Computed values

When rhombohedral Al1 P1 S1 Zn1 (R3m) is calculated with r2SCAN meta-GGA, the Fröhlich α (holes) is 0.674, the h⁺ polaron binding energy is 32 meV, the hole polaron effective mass is 0.67 m₀ and the mean longitudinal optical phonon energy is 47 meV.
When triclinic Nb1 O6 Sb1 Ti1 (P-1) is calculated with r2SCAN meta-GGA, the Fröhlich α (holes) is 2.62, the h⁺ polaron binding energy is 217 meV and the mean longitudinal optical phonon energy is 79 meV.
We ran r²SCAN+rVV10 and r²SCAN on tetragonal Ca4 Ge1 Se5 (I4) and found that its Fröhlich α (holes) is 3.01, its h⁺ polaron binding energy is 71 meV, its hole polaron effective mass is 2.0 m₀ and its mean longitudinal optical phonon energy is 23 meV.
We ran r2SCAN meta-GGA on Al2CO (I-42d) and found that its Fröhlich α (holes) is 1.58, its h⁺ polaron binding energy is 144 meV and its mean longitudinal optical phonon energy is 89 meV.